{"compound": "cubic Pb2CoNbO6", "space_group": "Fm-3m, #225", "method": "rSCAN", "remark": "doubtful: the cells may be in different spin or electronic states, so their differences needn't come from the stated change", "cell volume [Å³]": 478.2, "number of formula units Z": 4}
{"compound": "monoclinic Mg2As2O7", "space_group": "Cm, #8", "method": "r2SCAN+rVV10", "cell volume [Å³]": 262.7, "number of formula units Z": 2, "volume per atom [Å³]": 11.94}
{"compound": "CuIn2AsTe2", "space_group": "I-4m2", "method": "HSE06", "cell volume [Å³]": 357.9, "number of atoms in the cell": 12}
{"compound": "orthorhombic ordered Zr0.5Ti0.5Si2", "space_group": "F222, #22", "method": "PET-OMat-S (machine-learned potential)", "cell volume (24 atoms) [Å³]": 372.8}
{"compound": "hexagonal WTiC2", "space_group": "P-6, #174", "method": "HSE03", "cell volume (Z = 3) [Å³]": 132.9}
{"compound": "triclinic Ba2Si(BF4)2F6", "space_group": "P-1, #2", "method": "r2SCAN", "cell volume (Z = 1) [Å³]": 241.1}
{"compound": "monoclinic MgGa2Se2S2", "space_group": "C2, #5", "method": "HSE06", "cell volume (Z = 2) [Å³]": 332.6, "volume per atom [Å³]": 23.76}
{"compound": "orthorhombic BaPr2NiO5", "space_group": "Immm, #71", "method": "r2SCAN+U", "cell volume [Å³]": 273.1, "number of formula units Z": 2, "volume per atom [Å³]": 15.17}
{"compound": "rhombohedral CdNi7C32O32", "space_group": "R3, #146", "method": "r2SCAN+rVV10", "cell volume (hexagonal axes, 216 atoms) [Å³]": 3560, "volume per atom [Å³]": 16.48}
{"compound": "Ta3Ir2NiZnAl2", "space_group": "Amm2", "method": "MS-B86bl", "remark": "doubtful: the cell isn't fully relaxed", "cell volume [Å³]": 269.2, "number of formula units Z": 2}
{"compound": "rhombohedral Zr6Au3C4", "space_group": "R-3m, #166", "method": "r2SCAN", "cell volume (hexagonal axes) [Å³]": 625.2, "number of atoms in the cell": 39, "volume per atom [Å³]": 16.03}
{"compound": "tetragonal Sr2HfTiO6", "space_group": "I4/m, #87", "method": "SevenNet-l3i5 (machine-learned potential)", "cell volume [Å³]": 261.6, "number of formula units Z": 2, "volume per atom [Å³]": 13.08}
{"compound": "monoclinic In15MoSe16S8", "space_group": "Cm, #8", "method": "r2SCAN+rVV10", "cell volume (Z = 2) [Å³]": 2583, "volume per atom [Å³]": 32.29}
{"compound": "cubic NaMgNdHg", "space_group": "F-43m, #216", "method": "PBEsol", "remark": "not the ground state", "cell volume (16 atoms) [Å³]": 417.9}
{"compound": "monoclinic InAl2AsSb2", "space_group": "Cm, #8", "method": "LDA", "cell volume (Z = 2) [Å³]": 331.8}
{"compound": "ilmenite-type NaBiO3", "method": "r2SCAN+rVV10", "cell volume (hexagonal axes, 30 atoms) [Å³]": 422.1, "volume per atom [Å³]": 14.07}